HSE06 gives Bi on Al's site in amorphous HfAl2O5 (mean over sites) (remark: this method missed its lab check; a learned potential made the glass) a vertical transition level (+2 → +1) relative to the valence band maximum of 3.28 eV, an E_C − E_t, vertical transition +2 → +1 of 2.45 eV, a vertical transition level (+1 → +2) relative to the valence band maximum of 0.28 eV, an E_C − E_t, vertical transition +1 → +2 of 5.45 eV, a vertical transition level (+1 → 0) relative to the valence band maximum of 2.90 eV and an E_C − E_t, vertical transition +1 → 0 of 2.83 eV.